At the r2SCAN+U+rVV10 level, caesium hexafluoromanganate(IV) (Cs2MnF6) in Fm-3m (remark: the magnetic order is undecided) shows a total spin moment per formula unit of 3.00 μB.
At the r2SCAN meta-GGA level, SnV4O12 in C2 shows a net moment m per formula unit of 0.00 μ_B.